WRu2 (P-1)
functional: HSE
volume of the unit cell (6 atoms): 85.80 Å³

ordered ZnS₀.₅Te₀.₅ (I4̄2d)
functional: SCAN0
volume of the unit cell (16 atoms): 374.9 Å³

Pd3Cd3Sb2 (Pm)
functional: LDA
volume of the unit cell: 149.6 Å³
number of atoms in the cell: 8

Au₄Nb (I4/m)
functional: PET-OMat-S (machine-learned potential)
volume of the unit cell (10 atoms): 178.1 Å³

ordered Ba₀.₅Sr₀.₅ (Pm3̄m)
functional: PET-OMAD-S (machine-learned potential)
volume of the unit cell: 110.6 Å³
number of atoms in the cell: 2
volume per atom: 55.32 Å³

GeMn₄N₂Zn (P6̄m2)
functional: r²SCAN
volume of the unit cell: 97.84 Å³
number of formula units Z: 1

CoSn2 (I4/mcm)
functional: PET-OMat-S (machine-learned potential)
volume of the unit cell (Z = 4): 223.1 Å³

P₂Ru₃SiTi₃ (P6̄2m)
functional: GGA-PBE
volume of the unit cell (9 atoms): 126.3 Å³
volume per atom: 14.03 Å³